DFT results

InCu₂Sb (P6̄m2) by DFT (PBEsol) -> formation energy -0.03 eV atom⁻¹
hexagonal K₃Bi (P6₃/mmc) by r2SCAN meta-GGA -> formation energy -0.51 eV atom⁻¹; vs measured: formation enthalpy = -226.4 kJ/mol